With r²SCAN+rVV10, we obtain for KLi2Bi (Pmmn) a conventional cell volume (8 atoms) of 227.8 Å³.
Calculations on AgIn2AlF6 (Fm-3m) with PBEsol yield a conventional cell volume of 604.9 Å³ and a number of atoms in the cell of 40.
With r²SCAN+D3(BJ), we obtain for Hf2TiS5Se (P3m1) a conventional cell volume (9 atoms) of 194.6 Å³ and a volume per atom of 21.62 Å³.
Calculations on VWCr2 (Fm-3m) with r2SCAN yield a conventional cell volume of 206.9 Å³, a number of atoms in the cell of 16 and a volume per atom of 12.93 Å³.
With PBEsol, we obtain for TaAl intermetallic (P-6m2) a conventional cell volume (Z = 1) of 33.65 Å³.
With LDA, we obtain for HfZrIrP (Pm) a conventional cell volume (8 atoms) of 137.1 Å³.
With SevenNet-l3i5 (machine-learned potential), we obtain for Ca4AsPF2 (Pmm2) a conventional cell volume (8 atoms) of 180.4 Å³ and a volume per atom of 22.55 Å³.
Calculations on Tl2HgO2 (I4/mmm) with r²SCAN+rVV10 yield a conventional cell volume of 209.8 Å³, a number of formula units Z of 2 and a volume per atom of 20.98 Å³.
Calculations on Al5P2As3 (Imm2) with PBEsol yield a conventional cell volume of 438.9 Å³, a number of formula units Z of 2 and a volume per atom of 21.94 Å³.
Calculations on tantalum tetratelluride (P4/mcc) with PET-OMAD-S (machine-learned potential) yield a conventional cell volume (10 atoms) of 288.4 Å³ and a volume per atom of 28.84 Å³.
With optB88-vdW, we obtain for the hafnium germanide Hf3Ge2 (P4/mbm) a conventional cell volume of 188.2 Å³ and a number of atoms in the cell of 10.
Calculations on Zn5SeTe4 (I-4) with LDA yield a conventional cell volume of 518.9 Å³ and a number of atoms in the cell of 20.
Calculations on CuS2 (Pnnm) with HISS yield a conventional cell volume of 98.77 Å³, a number of formula units Z of 2 and a volume per atom of 16.46 Å³.
Calculations on TaSi (I41md) with HISS yield a conventional cell volume of 133.6 Å³ and a number of atoms in the cell of 8.
With r2SCAN, we obtain for layered perovskite potassium tetrafluoronickelate(II) (remark: not the ground state) a conventional cell volume (Z = 2) of 208.8 Å³.
With LDA, we obtain for MnRu3B2C2 (P-6m2) a conventional cell volume (Z = 1) of 73.78 Å³.
Calculations on the niobium cobalt silicide NbCo3Si5 (I-4m2) with r²SCAN+rVV10 yield a conventional cell volume (Z = 2) of 239.9 Å³.
With PET-OMAD-S (machine-learned potential), we obtain for PtIn intermetallic (R-3m) a conventional cell volume (hexagonal axes, 6 atoms) of 104.6 Å³.
Calculations on CaMgTi2O6 (R3) with rigid-ion Morse (force field) yield a conventional cell volume (hexagonal axes, Z = 3) of 344.3 Å³.
Calculations on L12 Cu3Ag (Pm-3m) with r²SCAN+rVV10 yield a conventional cell volume (4 atoms) of 51.00 Å³ and a volume per atom of 12.75 Å³.
Calculations on the indium iridium molybdenum oxide In15IrMo8O48 (Fmm2) with r²SCANh yield a conventional cell volume (Z = 4) of 3479 Å³ and a volume per atom of 12.08 Å³.
With r2SCAN, we obtain for Fe2Co2BeAs2 (I4/m) a conventional cell volume (Z = 4) of 345.5 Å³.
Calculations on GeTi2C2Sn (I-4m2) with r2SCAN yield a conventional cell volume of 205.8 Å³ and a number of atoms in the cell of 12.
With rSCAN, we obtain for the calcium lead titanium oxide CaPbTi2O6 (P4/mmm) a conventional cell volume of 117.6 Å³ and a number of formula units Z of 1.
Calculations on VZnGa2 intermetallic (I-4m2) with LDA yield a conventional cell volume of 109.2 Å³, a number of atoms in the cell of 8 and a volume per atom of 13.65 Å³.
With SOGGA11, we obtain for Cu2ZnGeS2Se2 (Fmm2) a conventional cell volume (32 atoms) of 652.2 Å³.
Calculations on Al2C (P63/mmc) with rev-vdW-DF2 yield a conventional cell volume of 79.14 Å³ and a number of atoms in the cell of 6.
Calculations on the titanium manganese phosphide TiMnP (P-62m) with r2SCAN yield a conventional cell volume of 116.2 Å³ and a number of formula units Z of 3.
Calculations on C40 vanadium disilicide with r2SCAN yield a conventional cell volume of 112.4 Å³, a number of atoms in the cell of 9 and a volume per atom of 12.49 Å³.
With PET-OMAD-S (machine-learned potential), we obtain for Cs2Y2S3Te (P3m1) a conventional cell volume of 239.1 Å³ and a number of formula units Z of 1.
Calculations on the copper indium tin antimonide Cu6In2SnSb (P-6m2) with PET-OMat-S (machine-learned potential) yield a conventional cell volume of 177.2 Å³ and a number of atoms in the cell of 10.
With SevenNet-l3i5 (machine-learned potential), we obtain for ZnInAlSeTe3 (P1) a conventional cell volume (7 atoms) of 222.7 Å³.